ZrWN2 (P-6) by r2SCAN => unit-cell volume 141.2 Å³, number of formula units Z 3
MnFeCo6B4 (Amm2) by HSE06 => unit-cell volume (Z = 2) 217.4 Å³